r2SCAN+U predicts that Ba3SrFe2O9 (P-3m1) has a NN Fe–O separation of 1.79 Å, a NN Sr–O separation of 2.36 Å and a NN Ba–O separation of 2.76 Å.
r²SCAN predicts that CaY12Co6 (Im-3) has a closest Co–Co contact distance of 2.18 Å, a NN Y–Co separation of 2.70 Å and a NN Ca–Y separation of 3.65 Å.
r²SCAN predicts that Au2Ga2Sb (P63/mmc) has a NN Au–Ga separation of 2.60 Å and a NN Au–Sb separation of 2.91 Å.
r²SCAN gives Fe2Pd5Au2 (C2/m) a NN Fe–Pd separation of 2.65 Å, a closest Au–Au contact distance of 2.72 Å and a closest Pd–Pd contact distance of 2.74 Å.
r²SCAN predicts that HfMo3Mn8 (P3m1) has a closest Mn–Mn contact distance of 2.39 Å, a closest Mo–Mo contact distance of 2.74 Å, a NN Mo–Mn separation of 2.81 Å and a NN Hf–Mn separation of 2.89 Å.
r²SCAN predicts that PuZnPN (R-3m) has a NN Pu–N separation of 2.26 Å and a NN Zn–P separation of 2.36 Å.
r²SCAN gives Ca4Ni3Zn (Pmm2) a closest Ni–Ni contact distance of 2.26 Å, a NN Ni–Zn separation of 2.35 Å, a NN Ca–Ni separation of 2.84 Å and a NN Ca–Zn separation of 3.05 Å.
r2SCAN+U predicts that CoO2H (R-3m) has a NN O–H separation of 1.20 Å and a NN Co–O separation of 1.90 Å.
r²SCAN predicts that ScAuAl (P-62m) has a NN Au–Al separation of 2.62 Å and a NN Sc–Au separation of 2.87 Å.
r2SCAN+rVV10 predicts that Cs3Cu2CdBr9 (P-3m1) has a NN Cu–Br separation of 2.58 Å, a NN Cd–Br separation of 2.75 Å and a NN Cs–Br separation of 3.70 Å.
r2SCAN+rVV10 predicts that CaZnAsCl (R-3m) has a NN Zn–As separation of 2.50 Å and a NN Ca–Cl separation of 2.74 Å.
r²SCAN gives GdTiSbO6 (P312) a NN Ti–O separation of 1.97 Å, a NN Sb–O separation of 1.98 Å and a NN Gd–O separation of 2.35 Å.
r²SCAN gives Y4N2Se2S (C2/m) a NN Y–N separation of 2.14 Å, a NN Y–S separation of 2.82 Å and a NN Y–Se separation of 2.84 Å.
r²SCAN gives Au2AgGe (P4/mmm) a closest Au–Au contact distance of 2.86 Å, a NN Ag–Ge separation of 2.87 Å and a NN Au–Ge separation of 2.87 Å.
r2SCAN+rVV10 gives KAgTiTe3 (P21/m) a NN Ti–Te separation of 2.72 Å, a NN Ag–Te separation of 2.74 Å and a NN K–Te separation of 3.49 Å.
r²SCAN gives La2RhGe3 (Fmmm) a NN Rh–Ge separation of 2.45 Å, a NN La–Rh separation of 3.25 Å and a NN La–Ge separation of 3.27 Å.